{"compound": "orthorhombic nickel germanide", "space_group": "Pnma", "method": "GGA-PBE", "unit cell volume (Z = 4) [Å³]": 109.9, "volume per atom [Å³]": 13.74}
{"compound": "Cd4 K1 Pb1", "space_group": "Cmcm", "method": "r²SCAN", "cell volume V [Å³]": 698.9, "number of formula units Z": 4}
{"compound": "SnWO5", "space_group": "I4mm", "method": "PET-OMAD-S (machine-learned potential)", "cell volume (Z = 2) [Å³]": 260.4}
{"compound": "alpha-cadmium sulfate", "method": "HSE06+D3", "cell volume V (12 atoms) [Å³]": 145.2, "volume per atom [Å³]": 12.10}
{"compound": "YMn4Al8", "space_group": "I4/mmm", "method": "r²SCAN", "volume of the unit cell [Å³]": 402.2, "number of atoms in the cell": 26}
{"compound": "ZnCN2", "space_group": "R-3m", "method": "B3PW91", "volume of the conventional unit cell (hexagonal axes) [Å³]": 130.2, "number of formula units Z": 3, "volume per atom [Å³]": 10.85}
{"compound": "Al1 Ru2 Sc3", "space_group": "P4/mmm", "method": "GGA-PBEsol", "unit-cell volume [Å³]": 101.8, "number of formula units Z": 1}
{"compound": "Ba8ScZr7O24", "space_group": "Pm-3m", "method": "r²SCAN0", "unit cell volume [Å³]": 585.2, "number of atoms in the cell": 40}
{"compound": "Ba2 O4 Th1", "space_group": "Pbam", "method": "HSE", "cell volume (Z = 2) [Å³]": 268.7}
{"compound": "Au1 Rh3 Ta4", "space_group": "I4/mmm", "method": "GGA-PBEsol", "unit cell volume [Å³]": 250.9, "number of formula units Z": 2, "volume per atom [Å³]": 15.68}
{"compound": "Pb2Cd3SeTe4", "space_group": "I4mm", "method": "r²SCAN", "volume of the conventional unit cell (20 atoms) [Å³]": 599.8, "volume per atom [Å³]": 29.99}
{"compound": "alpha-NbPd3", "method": "GGA-PBEsol", "volume of the unit cell (Z = 2) [Å³]": 119.7}
{"compound": "Sr2H3I", "space_group": "P-3m1", "method": "r²SCAN+rVV10", "conventional cell volume (6 atoms) [Å³]": 116.9, "volume per atom [Å³]": 19.49}
{"compound": "Ba1 N2 Nb2 O4 Pb1", "space_group": "I4mm", "method": "GGA-PBEsol", "unit cell volume (Z = 2) [Å³]": 280.8}
{"compound": "barium yttrium oxide", "space_group": "Fd-3m", "method": "BEEF-vdW", "volume of the unit cell (56 atoms) [Å³]": 1012}
{"compound": "Li1 Lu1 O2", "space_group": "P6_3/mmc", "method": "MACE-MPA-0 (machine-learned potential)", "unit cell volume (Z = 2) [Å³]": 115.2}
{"compound": "C5 Nb2 Ta2 Ti1", "space_group": "C2/m", "method": "r²SCAN", "cell volume (20 atoms) [Å³]": 220.2}
{"compound": "As3 In4 N1", "space_group": "Pmm2", "method": "HSE", "unit cell volume [Å³]": 196.5, "number of atoms in the cell": 8, "volume per atom [Å³]": 24.57}
{"compound": "NiTeO4", "space_group": "I41md", "method": "r²SCAN+U", "conventional cell volume (24 atoms) [Å³]": 262.6}
{"compound": "Sn7Ge", "space_group": "P-43m", "method": "CHGNet 0.3.0 (machine-learned potential)", "unit cell volume [Å³]": 281.7, "number of atoms in the cell": 8}
{"compound": "In1 O4 W1", "space_group": "Cmmm", "method": "TPSS", "volume of the conventional unit cell [Å³]": 148.8, "number of atoms in the cell": 12, "volume per atom [Å³]": 12.40}
{"compound": "TlTiSe2", "space_group": "C2/c", "method": "GGA-PBEsol", "volume of the unit cell (Z = 4) [Å³]": 442.5, "volume per atom [Å³]": 27.65}
{"compound": "NbMo5", "space_group": "P2/m", "method": "HSE12s", "cell volume V [Å³]": 94.07, "number of atoms in the cell": 6}
{"compound": "Co10 Ta1 Ti1", "space_group": "Pmmm", "method": "GGA-PBEsol", "unit cell volume [Å³]": 132.8, "number of atoms in the cell": 12}
{"compound": "Al3 O6 Y1", "space_group": "C2/c", "method": "r²SCAN", "cell volume V [Å³]": 426.4, "number of atoms in the cell": 40}
{"compound": "Hf1 Si2 Zr1", "space_group": "P4/mmm", "method": "r²SCAN", "unit cell volume [Å³]": 77.47, "number of atoms in the cell": 4}
{"compound": "Al9 Mn1 Mo1 Zn1", "space_group": "P-6m2", "method": "SevenNet-0 (machine-learned potential)", "cell volume [Å³]": 188.3, "number of atoms in the cell": 12}
{"compound": "hcp barium", "space_group": "P6_3/mmc", "method": "r²SCAN", "unit cell volume [Å³]": 132.3, "number of atoms in the cell": 2}
{"compound": "YHf4Ni5", "space_group": "P4/mmm", "method": "PET-OMat-S (machine-learned potential)", "cell volume V [Å³]": 166.7, "number of atoms in the cell": 10}
{"compound": "sulfur", "space_group": "P3_121", "method": "PET-MAD-S 1.6+D3(BJ) (machine-learned potential)", "conventional cell volume [Å³]": 74.73, "number of atoms in the cell": 3}
{"compound": "As3 K1 Zn4", "space_group": "R3m", "method": "r²SCAN+rVV10", "unit-cell volume (hexagonal axes) [Å³]": 520.3, "number of atoms in the cell": 24, "volume per atom [Å³]": 21.68}
{"compound": "As1 Ba2 Cl2 Sb1 Sr2", "space_group": "P2/m", "method": "r²SCAN+D3(BJ)-ATM", "cell volume (Z = 1) [Å³]": 284.6}